First-principles data

- Hg2P2O7·2H2O (P-1), N on O's site, site 2i at 0.12 0.17 0.56, in equilibrium with the phases into which the crystal would decompose: r2SCAN with HSE06 band edges defect formation energy E^f for a mid-gap Fermi level 3.59 eV
- Ga2SiS (I-42d), F on S's site, in the growth that favours it most: r2SCAN with HSE06 band edges defect formation energy E^f for a mid-gap Fermi level 1.90 eV
- HgIn$_{4}$P$_{4}$S (R3m, no. 160), europium substitutional on mercury, in the growth that favours it most: r2SCAN+rVV10 with HSE06 band edges defect formation energy E^f for a mid-gap Fermi level 1.12 eV
- SrCaF4 (R-3m), Sr on Ca's site, in the growth that favours it most: r2SCAN with HSE06 band edges defect formation energy E^f for a mid-gap Fermi level 0.01 eV
- B$_{2}$Ba$_{2}$MgO$_{6}$ (R-3m, no. 166), nitrogen substitutional on oxygen, in the growth that favours it most: r2SCAN with HSE06 band edges defect formation energy E^f for a mid-gap Fermi level 1.60 eV
- barium tetragermanate-type BaO$_{9}$Si$_{4}$ (P321, no. 150), hydrogen interstitial, in the growth that favours it most: r2SCAN with HSE06 band edges defect formation energy E^f for a mid-gap Fermi level 1.66 eV
- CaF$_{6}$Sn$_{2}$ (P-1, no. 2), lithium substitutional on calcium, in the growth that favours it most: r2SCAN+rVV10 with HSE06 band edges defect formation energy E^f for a mid-gap Fermi level 0.82 eV
- alpha-GeS, arsenic substitutional on germanium, in the growth that favours it most: r2SCAN+rVV10 with HSE06 band edges defect formation energy E^f for a mid-gap Fermi level 1.15 eV